- CoMgBaN$_{2}$ (C2/m, #12): r²SCAN free path beyond which half of the heat is carried at 300 K by the Boltzmann equation in r2SCAN 38.8 nm, share of the heat-carrying phonons' scattering that is by four-phonon collisions at 300 K by the Boltzmann equation in r2SCAN 5.5 %
- molybdenum disulfide (P$\bar{6}$m2, #187): r2SCAN+rVV10 energy above hull 8 meV/atom, cohesive energy 5.03 eV/atom, density 4.76 g/cm³ [expt.: MoS2 (P63/mmc): cohesive energy = 5.13 eV per atom (heats of formation); MoS2 (molybdenite, P63/mmc): density = 4.998 g/cm³ (299 K)]